cubic perovskite neodymium aluminate was studied in DFT (r2SCAN), where its effective longitudinal optical phonon frequency equals 65 meV.
Within r2SCAN+rVV10 and r2SCAN, triclinic BGGSe (P1) is found to have an effective longitudinal optical phonon frequency of 16 meV.
hexagonal magnesium boron nitride (P63/m) was studied in DFT (r2SCAN), where its effective longitudinal optical phonon frequency equals 80 meV.
tetragonal SnBe2SiAs4 (I-4) was studied in DFT (r2SCAN), where its effective longitudinal optical phonon frequency equals 38 meV.